Simulation summary

formula	symmetry	system	method	remark	result
Na3SiSe4	P21/c	Na vacancy, site 4e at 0.43 0.61 0.48	r²SCAN+rVV10 with HSE06 band edges	further charges may be stable	E(1-/0) - E_VBM 1.00 eV; E_CBM - E(1-/0) 1.74 eV
4H-SnS2	P63mc	S on Sn's site	HSE	further charges may be stable	E(0/1+) - E_VBM 0.25 eV; E_CBM - E(0/1+) 1.90 eV
SrBiO2Br	Cmcm, #63	O-on-Br antisite (O_Br)	HSE	-	E(0/1+) - E_VBM 1.34 eV; E_CBM - E(0/1+) 2.91 eV; E(1-/0) - E_VBM 1.67 eV; E_CBM - E(1-/0) 2.58 eV
MgHg2S3	Cmc2_1, #36	Mg vacancy (V_Mg)	r²SCAN+rVV10 with HSE06 band edges	further charges may be stable	E(2+/4+) - E_VBM 0.41 eV; E_CBM - E(2+/4+) 1.34 eV; E(0/2+) - E_VBM 0.83 eV; E_CBM - E(0/2+) 0.92 eV; E(2-/0) - E_VBM 1.01 eV; E_CBM - E(2-/0) 0.74 eV
BaAg2GeSe4	I222, #23	substitutional Cr on the Ge site (Cr_Ge)	r²SCAN+rVV10 with HSE06 band edges	-	E(1-/0) - E_VBM 0.15 eV; E_CBM - E(1-/0) 0.78 eV; E(2-/1-) - E_VBM 0.85 eV; E_CBM - E(2-/1-) 0.07 eV
bronze-phase titania	-	substitutional Al on the Ti site (Al_Ti), 4i Wyckoff site with reduced coordinates (0.19, 0, 0.78)	DD-RSH-CAM	-	E(1-/0) - E_VBM 2.16 eV; E_CBM - E(1-/0) 3.32 eV
palladium(IV) fluoride	Fdd2, #43	interstitial H atom (H_i)	HSE	-	E(0/1+) - E_VBM 1.25 eV; E_CBM - E(0/1+) 1.73 eV
α-sodium metathioantimonite	-	Sb-on-S antisite (Sb_S)	r²SCAN with HSE06 band edges	-	E(1-/0) - E_VBM 0.26 eV; E_CBM - E(1-/0) 1.31 eV
KTaS5	P2_1/c, #14	substitutional N on the S site (N_S), Wyckoff position 4e at (0.11, 0.73, 0.74)	r²SCAN with HSE06 band edges	-	E(1-/0) - E_VBM 1.11 eV; E_CBM - E(1-/0) 1.32 eV
Cu2CdGeTe2Se2	Fmm2	Al on Ge's site	r²SCAN+rVV10 with HSE06 band edges	-	E(1-/0) - E_VBM 0.03 eV; E_CBM - E(1-/0) 0.58 eV
Sr4O(SeO3)Se2	Pm	Cl on O's site, site 1b at 0.67 0.5 0.33	DD-RSH-CAM	-	E(1-/1+) - E_VBM 3.03 eV; E_CBM - E(1-/1+) 1.16 eV
wurtzite-derived cadmium germanium nitride	-	substitutional Al on the Ge site (Al_Ge)	HSE	further charges may be stable	E(1-/0) - E_VBM 0.53 eV; E_CBM - E(1-/0) 1.73 eV